Computed values

* Sr2Pt(OH)8 (space group P21/c, monoclinic): r2SCAN second-order elastic constant C44 34.8 GPa, second-order elastic constant C55 29.3 GPa, second-order elastic constant C66 31.4 GPa, second-order elastic constant C15 2.4 GPa, second-order elastic constant C25 2.5 GPa, second-order elastic constant C35 6.8 GPa
* scheelite-type BaWO4 (space group I41/a): r2SCAN second-order elastic constant C11 98.9 GPa, second-order elastic constant C12 57.4 GPa, second-order elastic constant C13 44.2 GPa, second-order elastic constant C33 85.4 GPa, second-order elastic constant C44 28.5 GPa, second-order elastic constant C66 35.9 GPa
* Sc12Co6Pd (space group Im-3, cubic): r2SCAN second-order elastic constant C11 90.5 GPa, second-order elastic constant C12 68.8 GPa, second-order elastic constant C44 35.0 GPa
* Ni2Te3O8 (space group C2/c, monoclinic): r2SCAN+U second-order elastic constant C46 -4.6 GPa
* Na4Ga2S5 (space group P21/c, monoclinic): r2SCAN second-order elastic constant C46 1.7 GPa
* SrRh2Ga5 (space group Immm): r2SCAN second-order elastic constant C44 31.7 GPa, second-order elastic constant C55 29.4 GPa, second-order elastic constant C66 44.3 GPa
* Er3Si3O10F (space group P21/c, monoclinic): r2SCAN second-order elastic constant C46 -16.8 GPa
* PdSnS4 (space group P2/m, monoclinic): r2SCAN+rVV10 second-order elastic constant C46 -5.3 GPa
* Sc8GeAs3Te4 (space group R-3m, rhombohedral): r2SCAN second-order elastic constant C11 143 GPa, second-order elastic constant C12 39.0 GPa, second-order elastic constant C13 49.6 GPa, second-order elastic constant C33 130 GPa, second-order elastic constant C44 60.5 GPa, second-order elastic constant C14 -15.7 GPa
* MgCd2O3 (space group Cc, monoclinic): r2SCAN second-order elastic constant C46 -15.1 GPa
* MgGa6Al3 (space group P21/m, monoclinic): r2SCAN second-order elastic constant C11 75.8 GPa, second-order elastic constant C12 58.0 GPa, second-order elastic constant C13 50.5 GPa, second-order elastic constant C22 86.1 GPa, second-order elastic constant C23 55.8 GPa, second-order elastic constant C33 78.3 GPa
* VAl28 (space group I-43m): r2SCAN second-order elastic constant C11 140 GPa, second-order elastic constant C12 59.6 GPa, second-order elastic constant C44 13.8 GPa